Calculated properties

Li₂Ba₂CeO₅ (C2/m) by DD-r2SCANH with spin-orbit coupling -> calculated VBM–CBM gap 4.90 eV
corundum-type In2O3 (R-3c), +1.2% biaxial strain in the (0001) plane by DFT (PBE) (remark: doubtful) -> static dielectric constant ε0 14.6